Formula	Space group	Functional	Unit cell volume [Å³]	Number of atoms in the cell	Volume per atom [Å³]
monoclinic B2Ba2O5	P2_1, No. 4	DFT (r2SCAN)	285.8	18	15.88